Calculated properties

Compound  Space group  Method  Result
CuCd(AsO4)(OH)  Pnma  r2SCAN+U  number of electrons in occupied 3d states per Cu atom 9.2; occupied Cu 3d band center relative to the valence band maximum -3.21 eV; number of electrons in occupied 4d states per Cd atom 10; occupied Cd 4d band center relative to the valence band maximum -6.65 eV; number of electrons in occupied 1s states per H atom 0.3; occupied H 1s band center relative to the valence band maximum -6.91 eV
NbFe6P4 (niobium iron phosphide)  P-6m2  r²SCAN  number of electrons in occupied 4d states per Nb atom 4.4; DOS-weighted average of E − EF over occupied Nb 4d states -3.26 eV; number of electrons in occupied 3d states per Fe atom 6.9; DOS-weighted average of E − EF over occupied Fe 3d states -2.63 eV; number of electrons in occupied 3p states per P atom 3.7; DOS-weighted average of E − EF over occupied P 3p states -5.60 eV
WMo2Se6 (tungsten molybdenum selenide)  P3m1  r2SCAN+rVV10  number of electrons in occupied 5d states per W atom 5.0; occupied W 5d band center relative to the valence band maximum -3.08 eV; number of electrons in occupied 4d states per Mo atom 5.2; occupied Mo 4d band center relative to the valence band maximum -2.99 eV; number of electrons in occupied 4p states per Se atom 4.2; occupied Se 4p band center relative to the valence band maximum -3.54 eV
MnIrCuGa intermetallic  F-43m  r²SCAN  number of electrons in occupied 4s states per Ga atom 1.3; DOS-weighted average of E − EF over occupied Ga 4s states -7.78 eV; number of electrons in occupied 4p states per Ga atom 2.6; DOS-weighted average of E − EF over occupied Ga 4p states -4.30 eV
C15H10BrNO2  Cc  r2SCAN+rVV10  number of electrons in occupied 2p states per C atom 2.7; occupied C 2p band center relative to the valence band maximum -5.18 eV; number of electrons in occupied 1s states per H atom 0.7; occupied H 1s band center relative to the valence band maximum -6.12 eV; number of electrons in occupied 2p states per O atom 4.3; occupied O 2p band center relative to the valence band maximum -4.86 eV
Ca2Zr7O16  R-3  r²SCAN  number of electrons in occupied 4d states per Zr atom 1.7; occupied Zr 4d band center relative to the valence band maximum -3.21 eV; number of electrons in occupied 2p states per O atom 5.0; occupied O 2p band center relative to the valence band maximum -2.14 eV
MgRhSi  P4/nmm  r²SCAN  number of electrons in occupied 4d states per Rh atom 8.5; DOS-weighted average of E − EF over occupied Rh 4d states -3.71 eV; number of electrons in occupied 3p states per Si atom 3.3; DOS-weighted average of E − EF over occupied Si 3p states -3.86 eV
Mg6AgAu3 intermetallic  P21/m  r²SCAN  number of electrons in occupied 4d states per Ag atom 9.9; DOS-weighted average of E − EF over occupied Ag 4d states -5.36 eV; number of electrons in occupied 5d states per Au atom 9.8; DOS-weighted average of E − EF over occupied Au 5d states -5.12 eV
La3NiSi2  Pnma  r²SCAN  number of electrons in occupied 3p states per Si atom 3.0; DOS-weighted average of E − EF over occupied Si 3p states -1.87 eV
Th2Zn2In intermetallic  Cmmm  r²SCAN  number of electrons in occupied 5s states per In atom 1.2; DOS-weighted average of E − EF over occupied In 5s states -5.43 eV; number of electrons in occupied 5p states per In atom 2.2; DOS-weighted average of E − EF over occupied In 5p states -1.79 eV
Zr4Cu3As8 (zirconium copper arsenide)  P-4m2  r²SCAN  number of electrons in occupied 4d states per Zr atom 3.1; DOS-weighted average of E − EF over occupied Zr 4d states -3.40 eV; number of electrons in occupied 3d states per Cu atom 9.7; DOS-weighted average of E − EF over occupied Cu 3d states -3.75 eV; number of electrons in occupied 4s states per As atom 1.6; DOS-weighted average of E − EF over occupied As 4s states -11.82 eV
TlWSbO6  Ima2  r²SCAN  number of electrons in occupied 5s states per Sb atom 0.6; occupied Sb 5s band center relative to the valence band maximum -8.14 eV; number of electrons in occupied 5p states per Sb atom 1.0; occupied Sb 5p band center relative to the valence band maximum -4.81 eV; number of electrons in occupied 2p states per O atom 4.9; occupied O 2p band center relative to the valence band maximum -2.31 eV